DFT results

[r²SCAN+U shifted to the HSE06 gap] Fe1 K1 O5 Pa1 [C2/c, no. 15]: refractive index nb at 589 nm = 2.46, RI at 589 nm (7° from the c axis) = 2.06, principal refractive index at 589 nm (axis close to the bc-plane normal) = 2.85
[r²SCAN shifted to the HSE06 gap] As1 Be1 H1 [Pmc21, no. 26]: index of refraction for a-polarized light (589 nm) = 2.74, refractive index nb at 589 nm = 2.84, n (E ∥ c, λ = 589 nm) = 3.17
[r²SCAN shifted to the HSE06 gap] Be1 Cd3 S4 [I-42m, no. 121]: refractive index perpendicular to the c axis at 589 nm = 2.43, n (E ∥ c, λ = 589 nm) = 2.41
[r²SCAN+rVV10 shifted to the HSE06 gap] Br8 Ca2 K1 Pu1 [P2/m, no. 10]: RI at 589 nm (30° from the c axis) = 1.71, refractive index at 589 nm for light polarized at 30° to a = 1.73, refractive index nb at 589 nm = 1.74
[r²SCAN+U+rVV10 shifted to the HSE06 gap] Cl1 I1 V1 [C2/m, no. 12]: refractive index at 589 nm for light polarized at 10° to a = 2.02, RI at 589 nm (11° from the c axis) = 2.06, refractive index nb at 589 nm = 2.08
[r²SCAN shifted to the HSE06 gap + SOC] TaN [I41md]: refractive index perpendicular to the c axis at 589 nm = 5.48, n (E ∥ c, λ = 589 nm) = 5.06 [measured: TaN (phase not stated): refractive index = 3.538 (film, at 488 nm)]
[r²SCAN+U shifted to the HSE06 gap] Cr3 O8 Zn2 [P-1, no. 2]: RI at 589 nm (54° from the c axis) = 2.52, n (λ = 589 nm, E at 26° to b) = 3.57, refractive index at 589 nm for light polarized at 17° to a = 3.93
[r²SCAN+rVV10 shifted to the HSE06 gap] (N2H5)2(C6O4Cl2) [P21/c]: RI at 589 nm (23° from the c axis) = 1.74, refractive index nb at 589 nm = 1.81, refractive index at 589 nm for light polarized at 12° to a = 2.37
[r²SCAN+U shifted to the HSE06 gap] Ba1 Fe1 K1 Na2 O18 Si4 Ti3 [P1, no. 1]: refractive index nb at 589 nm = 1.80, RI at 589 nm (25° from the c axis) = 1.85, refractive index at 589 nm for light polarized at 10° to a = 1.89
[r²SCAN+rVV10 shifted to the HSE06 gap] PdTe2O5 [C2/c]: RI at 589 nm (3° from the c axis) = 2.34, refractive index nb at 589 nm = 2.36, principal refractive index at 589 nm (axis close to the bc-plane normal) = 2.36
[r²SCAN+rVV10 shifted to the HSE06 gap] C18H36F6N4NiO6S4 [P-1, no. 2]: RI at 589 nm (21° from the c axis) = 1.60, n (λ = 589 nm, E at 41° to b) = 1.63, refractive index at 589 nm for light polarized at 43° to a = 1.65
[r²SCAN+rVV10 shifted to the HSE06 gap] C7H12Cl3NO4 [P-1, no. 2]: refractive index at 589 nm for light polarized at 49° to a = 1.58, RI at 589 nm (52° from the c axis) = 1.64, refractive index at 589 nm for light polarized at 44° to a = 1.68
[r²SCAN shifted to the HSE06 gap] henmilite (Ca2Cu[B(OH)4]2(OH)4) [P-1, no. 2]: RI at 589 nm (9° from the c axis) = 1.55, refractive index at 589 nm for light polarized at 22° to a = 1.59, n (λ = 589 nm, E at 20° to b) = 1.60
[r²SCAN shifted to the HSE06 gap] O7 S1 Te1 Th1 [P21/c, no. 14]: refractive index at 589 nm for light polarized nearly perpendicular to the ab plane = 1.84, refractive index nb at 589 nm = 1.88, refractive index at 589 nm for light polarized at 4° to a = 1.90
[r²SCAN+U shifted to the HSE06 gap] Cs3 F6 Mo1 [I4/mmm, no. 139]: refractive index perpendicular to the c axis at 589 nm = 1.55, n (E ∥ c, λ = 589 nm) = 1.56
[r²SCAN+rVV10 shifted to the HSE06 gap] Se8 Ti1 Zr3 [R-3m, no. 166]: refractive index perpendicular to the c axis at 589 nm = 5.58, n (E ∥ c, λ = 589 nm) = 3.67
[r²SCAN+rVV10 shifted to the HSE06 gap] At2 Ca2 Te1 [P-3m1, no. 164]: refractive index perpendicular to the c axis at 589 nm = 2.35, n (E ∥ c, λ = 589 nm) = 2.33
[r²SCAN+rVV10 shifted to the HSE06 gap] Cu2 In2 S1 Te3 [C2, no. 5]: refractive index at 589 nm for light polarized at 45° to a = 3.76, refractive index nb at 589 nm = 3.88, RI at 589 nm (19° from the c axis) = 3.93
[r²SCAN shifted to the HSE06 gap] Li2 Np1 O6 Y1 [R-3, no. 148]: refractive index perpendicular to the c axis at 589 nm = 2.17, n (E ∥ c, λ = 589 nm) = 2.12
[r²SCAN+rVV10 shifted to the HSE06 gap] K1 P15 [P-1, no. 2]: refractive index at 589 nm for light polarized at 48° to a = 2.91, RI at 589 nm (34° from the c axis) = 3.07, n (λ = 589 nm, E at 44° to b) = 3.49
[r²SCAN+rVV10 shifted to the HSE06 gap] RbMg2In2Cl7 [C2/m]: refractive index nb at 589 nm = 1.93, RI at 589 nm (35° from the c axis) = 1.93, refractive index at 589 nm for light polarized at 25° to a = 1.94
[r²SCAN+rVV10 shifted to the HSE06 gap] Cl8 Np1 Tl2 Y1 [P2/m, no. 10]: refractive index at 589 nm for light polarized at 32° to a = 1.76, refractive index nb at 589 nm = 1.86, RI at 589 nm (31° from the c axis) = 1.89
[r²SCAN+rVV10 shifted to the HSE06 gap] Cl6 K2 Sn1 Tl2 [C2/m, no. 12]: refractive index at 589 nm for light polarized at 32° to a = 1.91, refractive index nb at 589 nm = 1.98, RI at 589 nm (51° from the c axis) = 2.00
[r²SCAN shifted to the HSE06 gap] Co1 H8 Li2 Pr1 [P-3m1, no. 164]: refractive index perpendicular to the c axis at 589 nm = 2.42, n (E ∥ c, λ = 589 nm) = 2.44
[r²SCAN+U shifted to the HSE06 gap] La1 Mn1 O6 Sb1 Sr1 [Pc, no. 7]: refractive index at 589 nm for light polarized nearly perpendicular to the ab plane = 2.03, refractive index nb at 589 nm = 2.05, refractive index at 589 nm for light polarized at 8° to a = 2.05
[r²SCAN shifted to the HSE06 gap] Au1 S3 Sc1 Sn1 [Cmcm, no. 63]: index of refraction for a-polarized light (589 nm) = 4.38, refractive index nb at 589 nm = 5.39, n (E ∥ c, λ = 589 nm) = 3.89
[r²SCAN shifted to the HSE06 gap] Cu1 La1 O3 [Ama2, no. 40]: index of refraction for a-polarized light (589 nm) = 2.89, refractive index nb at 589 nm = 2.48, n (E ∥ c, λ = 589 nm) = 2.27
[r²SCAN shifted to the HSE06 gap] Ag2 Ir1 O6 Sr2 [C2/m, no. 12]: refractive index nb at 589 nm = 2.43, refractive index at 589 nm for light polarized at 30° to a = 2.40, RI at 589 nm (34° from the c axis) = 2.93
[r²SCAN+U shifted to the HSE06 gap] Li2Mn(CO3)(SO4) [P21/m]: refractive index nb at 589 nm = 1.55, principal refractive index at 589 nm (axis close to the bc-plane normal) = 1.60, RI at 589 nm (3° from the c axis) = 1.63
[r²SCAN+rVV10 shifted to the HSE06 gap] C8H8Cu3Na2O16 [P-1]: n (λ = 589 nm, E at 30° to b) = 1.60, refractive index at 589 nm for light polarized at 35° to a = 1.64, RI at 589 nm (39° from the c axis) = 1.65
[r²SCAN+U+rVV10 shifted to the HSE06 gap] I6 Na1 Rb2 V1 [C2/m, no. 12]: refractive index at 589 nm for light polarized at 50° to a = 2.00, RI at 589 nm (38° from the c axis) = 2.34, refractive index nb at 589 nm = 2.76
[r²SCAN shifted to the HSE06 gap] Ge1 K2 O4 Sr1 [I-4, no. 82]: refractive index perpendicular to the c axis at 589 nm = 1.66, n (E ∥ c, λ = 589 nm) = 1.64